Q: What does r²SCAN+rVV10 give for P42/nmc Nb4O5(100) on F-43m GaAs(110)?
A: The shortest nearest-neighbour distance across the interface is 1.91 angstrom and the interface dipole barrier is -0.90 eV.